Calculated properties

1. Co6B2Sn5 [P-62m]: DFT-PBE cell volume V (Z = 1) 185.9 Å³
2. cubic CaTlBi [F4̄3m]: DFT-r2SCAN cell volume V (12 atoms) 415.8 Å³
3. orthorhombic W₂C₃ [Cmcm]: DFT-PBEsol unit-cell volume (20 atoms) 188.2 Å³
4. cubic calcia (CaO) [Pm3̄m]: PBE0 unit cell volume 24.54 Å³, number of formula units Z 1